Crystal  Symmetry  System  Method  Remark  Lowest plasmon excitation energy (polarization-averaged or polarized along the best-conducting direction) [eV]
Mg4Ti7VO16  R-3m  wavelength: 633, thickness: 10  r2SCAN, for the best-conducting or the mean polarisation  above a zero of ε1 at 0.42 eV that is too damped to count  2.08